We ran r²SCAN, with independent particles on LaCoGe [P4/nmm, tetragonal] and found that its k_film(193 nm) is 1.99 and its real part of the film's complex refractive index at 193 nm is 1.48.

When LiPrSb [P4/nmm, tetragonal] is calculated with r²SCAN, with independent particles, the k_film(193 nm) is 1.95, the real part of the film's complex refractive index at 193 nm is 1.21 and the thickness for OD 3 at 193 nm is 57 nm.